Computed values

[r2SCAN+rVV10] CuNb2Se4 [Pnnm]: conventional cell volume = 270.2 Å³, number of atoms in the cell = 14
[PBE+U] KGd3F10 [Fm-3m]: unit cell volume = 1684 Å³, number of formula units Z = 8, volume per atom = 15.04 Å³
[PBE+U] NiAl4O7 [Cmcm]: unit cell volume = 552.5 Å³, number of formula units Z = 4
[PBEsol+SOC] PbPo [F-43m]: unit cell volume (8 atoms) = 396.8 Å³, volume per atom = 49.61 Å³
[PBE+D3(BJ)] AlB3N4 [Imm2]: unit-cell volume = 164.5 Å³, number of formula units Z = 2
[OFR2] chalcopyrite CuAlSe2 [I-42d]: unit cell volume (16 atoms) = 339.7 Å³
[DFT (r2SCAN)] Ba2Ti7O10 [I4/mmm]: volume of the unit cell = 484.9 Å³, number of atoms in the cell = 38, volume per atom = 12.76 Å³
[DFT (PBEsol)] Mn3Co2PtNi2 [Fmmm] (remark: doubtful): conventional cell volume = 365.1 Å³, number of atoms in the cell = 32
[SevenNet-l3i5+D3(BJ) (machine-learned potential)] ZrTi2Si3O12 [P1]: unit cell volume (Z = 1) = 286.7 Å³
[DFT (r2SCAN)] Th2Mn2Co15 [R-3m]: cell volume (hexagonal axes, Z = 3) = 751.3 Å³
[DFT (r2SCAN)] ZnAgGaSe2S [P1]: cell volume (12 atoms) = 276.3 Å³
[r2SCAN+rVV10] Tl2Ag2SnTe4 [Ibam]: unit cell volume (Z = 4) = 1139 Å³
[hybrid DFT (HSE06)] Sc5Co4Ni [P4/mmm]: cell volume (Z = 1) = 164.3 Å³
[DFT (r2SCAN)] ScNbCS [R3m]: unit cell volume (hexagonal axes, 12 atoms) = 172.6 Å³, volume per atom = 14.39 Å³
[DFT (r2SCAN)] Fe3CrO6 [R-3]: volume of the unit cell (hexagonal axes) = 594.0 Å³, number of atoms in the cell = 60
[DFT (PBE)] BaSrTi2O6 [Amm2]: cell volume V (20 atoms) = 260.4 Å³